According to r2SCAN, Rh2TaGa [I4/mmm] has an average Bader volume of Rh of 16.7 Å^3, an average Bader volume of Ta of 12.8 Å^3 and an average Bader volume of Ga of 12.4 Å^3.